Formula; Space group; Case; Method; Remark; Result
K4PbNp3O12; Im-3m; -; r2SCAN; -; "nearest neighbours (Np–O) 1.91 Å; nearest neighbours (Pb–O) 2.42 Å; nearest neighbours (K–O) 3.06 Å"
RbSiH3; P2_1/m; -; LDA; -; lowest optical phonon at the zone centre (negative if imaginary) 51.00 cm⁻¹
Pt5PdS12; C2/m; +1.6% uniaxial strain along [100]; r2SCAN+D3(BJ); -; theoretical band gap 0.8 eV
Li3LaTe3; R-3; -; r2SCAN+rVV10; -; volume 29 Å³/atom
Y2BiO2; I4/mmm; at 300 K; r2SCAN; "metallic, and in good metals electrons carry most of the heat; the lattice part leaves out scattering by electrons, so may be too high"; "lattice thermal conductivity (a) 5.6 W/(m K); lattice thermal conductivity (b) 5.6 W/(m K); lattice thermal conductivity (c) 1.2 W/(m K)"
Ca2Pt3AuSi4; P-4m2; -; r2SCAN; -; "interband ε2 (0.5 eV) 65; interband ε2 (0.75 eV) 54; interband ε2 (1 eV) 42; interband ε2 (1.25 eV) 25; interband ε2 (1.5 eV) 20; interband ε2 (2 eV) 11"
ZrNb3Co8; P3m1; -; r2SCAN; -; "shear modulus 58.1 GPa; Young's modulus 158 GPa; Poisson ratio 0.36; density 8.79 g/cm³; hydrostatic bulk modulus 192 GPa; universal anisotropy index 0.19"
K3Y3PuSe8; R-3m; -; r2SCAN+rVV10; -; "electrons per atom (filled shells, K 3p) 6.0; band centre from the valence band top (filled shells, K 3p) -13.32 eV; electrons per atom (filled shells, Y 4d) 1.7; electrons per atom (filled shells, Pu 6d) 2.4; electrons per atom (filled shells, Pu 5f) 5.1; band centre from the valence band top (filled shells, Pu 5f) -1.37 eV"
Y6OsI10; P-1; -; r2SCAN+rVV10; -; "electrons per atom (filled shells, Y 4d) 2.0; band centre from the valence band top (filled shells, Y 4d) -2.94 eV; electrons per atom (filled shells, Os 5d) 7.0; band centre from the valence band top (filled shells, Os 5d) -2.10 eV; electrons per atom (filled shells, I 5p) 5.3; band centre from the valence band top (filled shells, I 5p) -4.06 eV"
ZnV2O6 (110) surface; Pbcn; O termination above O and V, from the bulk band edges; r2SCAN; -; surface ionization energy 8.8 eV
Cu2AuF6; C2/c; -; r2SCAN+U; -; "energy above hull 123 meV/atom; density 5.46 g/cm³; formation energy with spin-orbit coupling -1.489 eV/atom"
LiNdP4O12; C2/c; -; r2SCAN; -; elastic constant (C46) 3.9 GPa
Sc substituting for Ni at the NiSi2(110)/Si(110) interface; -; 0.8×10¹⁴ per cm²; r2SCAN; "another sort of site lies lower; an idealized interface; this method failed its lab check"; "segregation energy (from the interior of NiSi2) -1.29 eV; shift of the electron barrier (doped less clean) -0.05 eV"
HgBr2; Cmc2_1; -; r2SCAN+SOC; -; "valence spin splitting 0.00 meV; conduction spin splitting 0.00 meV"
Rb4SSe; P4/mmm; -; PBEsol; -; volume 40 Å³/atom
Bi2TeSe6; R-3m; -; r2SCAN+rVV10; -; net moment 0.0 μB/atom